Simulation summary

| compound | space group | functional | remark | result |
|---|---|---|---|---|
| Ni3CoSe8 | C2/m | r²SCAN+rVV10 | - | D(E$_F$) 0.28 per eV per atom |
| HfIr gate electrode on a-HfSiO$_4$ | - | r²SCAN with HSE06 band edges | a learned potential made the glass; doubtful | φ$_{Bp}$ 4.54 eV |
| CaIn2O4 | Fd-3m | MACE-MPA-0 (machine-learned potential) | - | enthalpy of formation -2.15 eV per atom |
| BaAg$_2$Se$_2$ | Pnma, #62 | r²SCAN+rVV10 | - | minimum Ag–Se interatomic distance 2.64 Å; minimum Ba–Se interatomic distance 3.30 Å |
| W$_5$SiB$_2$ | I4/mcm, #140 | r2SCAN meta-GGA | - | interband ε$_2$ at 0.5 eV 155; interband ε$_2$ at 0.75 eV 83; interband ε$_2$ at 1 eV 49; interband ε$_2$ at 1.25 eV 39; interband ε$_2$ at 1.5 eV 31; interband ε$_2$ at 2 eV 18 |
| RbAgPuS$_3$ | P2$_1$/m, #11 | r²SCAN+rVV10 | - | effective density of states in the valence band at room temperature 9.4e+19 per cm³; spacing between the uppermost valence band and the next one of like spin 0.01 eV; ΔE to VB top of opposite spin 0.09 eV |
| BaLa$_2$Te$_4$ | Pnma, #62 | r²SCAN+rVV10 | - | occupied Te 5s band centre relative to the VBM -10.11 eV; 5p orbital population per Te atom (occupied states) 4.8; occupied Te 5p band centre relative to the VBM -1.77 eV |
| Tl(0001) deposited on corundum-type Ga$_2$O$_3$(01$\bar{1}$2) | - | r²SCAN+rVV10 with HSE06 band edges | - | φ$_{Bn}$ 0.962 eV |